DFT results

[PBEsol] Pt3S2TeSe3, sheet: mixing enthalpy ΔH_mix with respect to Pt3S2Se4 and Pt3S2Te4 in the same 2D structure = 5.771 meV atom⁻¹